First-principles data

| crystal | space group | case | method | remark | result |
|---|---|---|---|---|---|
| triclinic KZn₂(HPO₄)(PO₄) | P1̄, No. 2 | - | r2SCAN meta-GGA | - | electrons per atom (filled shells, K 3p) 6.0; band centre from the valence band top (filled shells, K 3p) -10.89 eV; electrons per atom (filled shells, Zn 3d) 9.9; band centre from the valence band top (filled shells, Zn 3d) -3.79 eV; electrons per atom (filled shells, H 1s) 0.4; band centre from the valence band top (filled shells, H 1s) -7.84 eV |
| Ba3In9Sn2 | Immm | - | r2SCAN meta-GGA | - | states at Fermi level with spin-orbit coupling 0.42 per eV per atom |
| triclinic CsSnS₃ | P1̄, No. 2 | - | DFT (PBEsol) | - | formation energy -0.76 eV/atom |
| F-43m ZnS(111)A on R-3m SrUO4(01-12), fit 2 | - | - | r2SCAN+rVV10 with HSE06 band edges | - | valence offset (film less substrate) 1.92 eV; conduction offset (film less substrate) 1.97 eV |
| orthorhombic BaRh₅As₃ | Cmcm, No. 63 | - | r2SCAN meta-GGA | - | volume 17.8 Å³/atom |
| CaGa2Al2 | I4/mmm | - | r2SCAN meta-GGA | - | plasma frequency 4.52 eV; rms Fermi velocity 7.11 ×10⁵ m/s; resistivity times mean free path 19.2 ×10⁻¹⁶ Ω m²; lowest plasma frequency 3.06 eV; highest plasma frequency 5.10 eV; resistivity times mean free path along best axis 15.9 ×10⁻¹⁶ Ω m² |
| tetragonal Sc₅Sb₄Te | I4/m, No. 87 | - | r2SCAN meta-GGA | - | plasma energy 3.2 eV; root mean square Fermi speed 0.61 ×10⁶ m/s; coupling weighted logarithmic mean phonon energy 19 meV; coupling weighted root mean square phonon energy 22 meV; lambda times mean square phonon energy 67 meV²; phonon energy below which half of lambda lies 24 meV |
| monoclinic Sr₂NbN₃ | C2/c, No. 15 | electrons in the conduction band | r2SCAN+SOC | - | Seebeck coefficient at 300 K (doping 1e+18 per cm³) -698 μV/K; Seebeck coefficient at 300 K (doping 1e+19 per cm³) -500 μV/K; Seebeck coefficient at 300 K (doping 1e+20 per cm³) -306 μV/K; Seebeck coefficient at 300 K (doping 1e+21 per cm³) -119 μV/K |
| MgAm2VO6 | C2/m | - | r2SCAN+U | - | mean Bader basin volume (Mg) 4.3 Å³; mean Bader basin volume (Am) 17.0 Å³; mean Bader basin volume (V) 6.6 Å³; mean Bader basin volume (O) 11.8 Å³ |
| CaPt5 | P6/mmm | - | r2SCAN meta-GGA | - | field gradient Vzz (Ca) 3.25 ×10²¹ V/m²; field gradient's asymmetry (Ca) 0.00; quadrupole coupling size (Ca) 3.20 MHz; highest NQR line (Ca) 0.686 MHz |
| orthorhombic Tl₂CdGeO₄ | Pmn2₁, No. 31 | - | HSE06 hybrid DFT | - | computed band gap 1.95 eV |
| La4N2Te2Se | C2/m | - | HSE06 hybrid DFT | - | computed least direct gap 1.34 eV; computed band gap with spin-orbit coupling 1.21 eV; computed least direct gap with spin-orbit coupling 1.21 eV |
| orthorhombic HMnOCl | Cmc2₁, No. 36 | Zn on the Mn site, 1 in 8 | DFT-LDA | doubtful: it includes the strain energy of another functional's geometry | substitution energy -0.20 eV |
| KTlAl2As4S10 | P1 | Ge on As's site | derived from HSE06, and from the study of a defect (r2SCAN, against HSE06's band edges, with one trapped carrier's self-interaction removed) | - | distance of the dopant's acceptor level from the nearer band edge 1.15 eV |
| trigonal Ni₄Ta₂O₉ | P3̄c1, No. 165 | - | r2SCAN+U | - | free path beyond which half of the heat is carried at 300 K by the Boltzmann equation in r2SCAN+U 84.0 nm; share of the heat-carrying phonons' scattering that is by four-phonon collisions at 300 K by the Boltzmann equation in r2SCAN+U 4.4 % |
| orthorhombic ScAlTiO₅ | Amm2, No. 38 | - | r2SCAN meta-GGA | - | magnetic moment 0.00 μB/atom |